{"compound": "ZrTiHfSe4Te2", "space_group": "Cm, monoclinic", "method": "DFT-LDA", "remark": "doubtful: it includes the strain energy of another functional's geometry", "mixing energy relative to Hf2ZrSe4Te2 and Ti2ZrSe4Te2 in the C2/m structure [meV per atom]": 5.925}